| compound | space group | method | remark | result |
|---|---|---|---|---|
| Fe2Pt3Ni3 | P4mm | EAM (force field) | - | cell volume (8 atoms) 97.64 Å³ |
| LaO2 | P42/mnm | SevenNet-l3i5 (machine-learned potential) | - | cell volume (Z = 2) 98.52 Å³; volume per atom 16.42 Å³ |
| Sc3Ga2N5 | R-3m | DFT (PBEsol) | - | cell volume (hexagonal axes) 314.4 Å³; number of formula units Z 3; volume per atom 10.48 Å³ |
| TiW3 | P2/m | MACE-MPA-0 (machine-learned potential) | - | cell volume (4 atoms) 64.19 Å³ |
| tetragonal Al₅Co₃PtIr | P4mm | r2SCAN meta-GGA | - | cell volume (10 atoms) 123.7 Å³ |
| tetragonal Sc₂InLaTe₂ | P4mm | vdW-DF2 | - | cell volume 184.0 Å³; number of atoms in the cell 6; volume per atom 30.67 Å³ |
| C15 Al₂Y | - | PBE0 | - | cell volume 484.6 Å³; number of atoms in the cell 24 |
| monoclinic ordered Mg₅Al₁.₅In₀.₅ | Cm | PET-MAD-S 1.6 (machine-learned potential) | - | cell volume 603.4 Å³; number of atoms in the cell 28 |
| monoclinic IrFe₂ | C2/m | DFT (PBEsol) | doubtful: it relaxed to a cell whose proportions differ from the given one's by over 8% | cell volume 144.1 Å³; number of atoms in the cell 12 |
| monoclinic Ga₈Te₃Se₃S₂ | Pm | PBE+D3(BJ) | - | cell volume 412.9 Å³; number of formula units Z 1; volume per atom 25.81 Å³ |
| cubic Ga₄Pt₄Ca₃ | I4̄3m | r2SCAN meta-GGA | - | cell volume 456.3 Å³; number of atoms in the cell 22 |
| trigonal Ni₂CoMo₂Si₄ | P3m1 | HSE06 hybrid DFT | - | cell volume (Z = 1) 123.2 Å³ |
| orthorhombic Hg₂TlBr₅ | Cmcm | r²SCAN+rVV10 | - | cell volume (Z = 4) 1017 Å³ |
| tetragonal LuOI | P4/nmm | optB86b-vdW | - | cell volume 136.1 Å³; number of atoms in the cell 6 |
| rhombohedral Ga₂Cd₂O₅ | R3m | DFT (PBEsol) | - | cell volume (hexagonal axes, 27 atoms) 340.3 Å³; volume per atom 12.61 Å³ |
| cubic NbAlBa₂O₆ | Fm3̄m | PBE+D3(BJ) | - | cell volume 507.2 Å³; number of atoms in the cell 40; volume per atom 12.68 Å³ |